{"formula": "ZnSbCl7", "sg": "P2_1/c", "xc": "r2SCAN+rVV10", "net spin moment [Bohr magnetons per atom]": 0.00}
{"formula": "ScYO2Te", "sg": "P2_1/m", "case": "electrons in the conduction band", "xc": "r2SCAN with spin–orbit coupling", "Seebeck coefficient α for a doping density of 1e+18/cm³ at 600 K [uV/K]": -617, "Seebeck coefficient α for a doping density of 1e+19/cm³ at 600 K [uV/K]": -419, "Seebeck coefficient α for a doping density of 1e+20/cm³ at 600 K [uV/K]": -229, "Seebeck coefficient α for a doping density of 1e+21/cm³ at 600 K [uV/K]": -91}
{"formula": "In0.5La1.5O3", "sg": "Ia-3", "case": "randomly substituted solid solution", "xc": "DFT (r2SCAN)", "mean nearest-neighbor In–O bond distance [angstrom]": 2.28, "mean nearest-neighbor La–O bond distance [angstrom]": 2.43}
{"formula": "CuCs3Cl5", "sg": "Ibam", "xc": "r2SCAN+rVV10", "formation enthalpy [eV atom⁻¹]": -1.84}
{"formula": "TaZr2C3", "sg": "I4/mmm", "case": "dilute S impurity", "xc": "DFT (r2SCAN)", "E_sol(S_C) [eV]": -1.24, "ΔH_sol(S on C site) at saturation [eV]": 1.89, "change in supercell volume on replacing one carbon atom with sulfur [Å3]": 10.5}
{"formula": "Ru3MgLa2Sr2O12", "sg": "P1", "xc": "DFT (r2SCAN)", "44 component of the elastic stiffness tensor in Voigt notation [GPa]": 73.4, "55 component of the elastic stiffness tensor in Voigt notation [GPa]": 76.3, "66 component of the elastic stiffness tensor in Voigt notation [GPa]": 89.7, "14 component of the elastic stiffness tensor in Voigt notation [GPa]": -0.9, "15 component of the elastic stiffness tensor in Voigt notation [GPa]": 6.9, "16 component of the elastic stiffness tensor in Voigt notation [GPa]": 1.2}
{"formula": "VFeAsO6", "sg": "P4_2nm", "case": "for T = 300 K", "xc": "r2SCAN+U", "median mean free path of heat carriers [nm]": 42, "median group velocity of heat-carrying phonons [km/s]": 4.4, "median relaxation time of heat-carrying phonons [ps]": 8.1}
{"formula": "2H-NiSrO3", "case": "uniaxial strain ∥ [1-100]: +3%", "xc": "HSE06+BSE", "E_opt (first bright exciton) [eV]": 2.772}